Experimentally, unstrained CuGe2P3 (phase not stated) has a band gap of 0.9 eV (298 K). r2SCAN meta-GGA gives CuGe2P3 (Imm2) (on the lattice of CuGe2As3) a calculated energy gap of 0.00 eV.
r2SCAN meta-GGA predicts that the (10-10) surface of YZnSn (P63/mmc) (ending in half a plane of Y over ZnSn) has an outward displacement of the outermost Y atoms relative to the slab centre of -0.38 Å.
r2SCAN meta-GGA gives Ag3AuO2 (R-3m) an average second-order on-site IFC of Ag atoms of 120 N/m, an average second-order on-site IFC of Au atoms of 203 N/m and an average second-order on-site IFC of O atoms of 225 N/m.
r2SCAN+SOC predicts that Ag4Si (Cmmm) has a cell volume per atom of 17.8 Å3/atom.
As measured, Cu5Zn8 (I-43m) has a resistivity of 10.7 μΩ cm (298 K). r2SCAN meta-GGA predicts that gamma-Cu5Zn8 has a ρ(300 K) of 6.6 micro-ohm cm.
r2SCAN meta-GGA gives ordered ScIn0.75Al0.25 (P4/mmm) a bare plasma frequency ωpl of 3.48 eV, a vF,rms of 4.24 ×10⁵ m/s, a resistivity–mean free path product (ρλ) of 18.7 ×10⁻¹⁶ Ω m², a minimum plasma frequency of 3.13 eV, a maximum plasma energy ħω_p of 3.64 eV and a ρλ product along the best axis of 17.1 ×10⁻¹⁶ Ω m².
r2SCAN meta-GGA gives Sr4IrGa3 (Pmm2) a product of resistivity and electron mean free path along the least favourable axis of 42.2 ×10⁻¹⁶ Ω m².
MS2 gives HfMo (Cmm2) a density of states within about 0.2 eV of the Fermi energy of 1.089 states/eV per atom.
r2SCAN shifted to the HSE06 gap gives K3Sr2AmO6 (C2/m) a refractive index in the long-wavelength limit of 1.85, a high-frequency dielectric constant ε∞ of 3.41, an optical constant n at 589 nm of 1.90, a long-wavelength refractive-index anisotropy of 0.063, a birefringence at 589 nm of 0.075 and a constringence of 20.
r2SCAN meta-GGA gives LiEuO2 (Pnma) a square root of the a-axis mean-square displacement of Li at 298 K of 0.114 Å, a b-axis RMS displacement of Li at 298 K of 0.167 Å, a root-mean-square displacement of lithium along the c axis at 298 K of 0.097 Å, a square root of the a-axis mean-square displacement of Eu at 298 K of 0.079 Å, a b-axis RMS displacement of Eu at 298 K of 0.067 Å and a root-mean-square displacement of europium along the c axis at 298 K of 0.080 Å.
r2SCAN meta-GGA predicts that Y2Mn2Ge2C (C2/m) has a shear modulus G of 60.0 GPa, an elastic modulus (E) of 149 GPa, a Poisson's ratio ν of 0.24, a ρ of 6.12 g/cc, a bulk modulus of 94.9 GPa and a universal anisotropy index (5G_V/GR + KV/KR − 6) of 0.84.
r2SCAN meta-GGA predicts that TaCoSi (Pnma) has a product of resistivity and electron mean free path along the least favourable axis of 75.7 ×10⁻¹⁶ Ω m².
HSE06 hybrid DFT gives Sc2RuC2 (P4/mbm) a calculated energy gap of 0.00 eV.
As measured, undoped BaF2 (Fm-3m) has a band gap of 10.6 eV. GGA-PBEsol gives a neutral interstitial He atom (He_{i}) in cubic BaF2 (calculated in a cell of 24 atoms) a calculated max. energy gap near EF of 6.915 eV and a calculated E_LUMO − E_HOMO of 6.915 eV.
TPSS gives Ag2SiSeTe2 (Cmc21) (+1.6% biaxial strain in the (100) plane) a calculated Eg (direct) of 0.681 eV.
r2SCAN shifted to the HSE06 gap gives MgGaCrS4 (Imma) a refractive index in the long-wavelength limit of 2.56, a high-frequency dielectric constant ε∞ of 6.57, an optical constant n at 589 nm of 2.76, a long-wavelength refractive-index anisotropy of 0.052, a birefringence at 589 nm of 0.069 and a direct absorption onset at α = 1 μm⁻¹ of 2.83 eV.